First-principles data

* TiSnO4 [Cm], at 600 K: r²SCAN phonon frequency below which 50% of the heat is carried 77 1/cm, phonon frequency below which 90% of the heat is carried 213 1/cm
* YPd5Ge2 [#71]: PET-OMat-S (machine-learned potential) (remark: without LO-TO splitting) highest optical phonon frequency at Γ 260 1/cm
* Ba2Ni5Ge3 [#72]: r²SCAN average QTAIM atomic volume of Ba 30.8 Å³, average QTAIM atomic volume of Ni 17.8 Å³, average QTAIM atomic volume of Ge 22.2 Å³
* AgAu2 [#62]: r²SCAN V/N 17.4 Å^3/atom
* Ti2VPd9 [P4/mmm], neutral Pd vacancy (site 1 of 4), 48-atom cell, from the pure elements: PET-OMat-S (machine-learned potential) E_form 2.10 eV
* In4SiS4 [#9], mobile electrons: HSE06 + SOC maximum S²σ/τ at 300 K 14 ×10¹⁰ W/(m K² s), maximum S²σ/τ at 600 K 26 ×10¹⁰ W/(m K² s), maximum S²σ/τ at 900 K 32 ×10¹⁰ W/(m K² s)
* TlYO3 [P63cm]: r²SCAN optical dielectric constant 4.90, lowest Γ-point optical vibrational wavenumber 52 1/cm, highest phonon frequency at Γ with the non-analytical term correction 597 1/cm
* SrGa2Si2O8 [P21/c], at 600 K: r²SCAN lattice thermal conductivity along the a axis 1.7 W/mK, lattice thermal conductivity κl in the b direction 1.6 W/mK, LTC along the c-axis 1.9 W/mK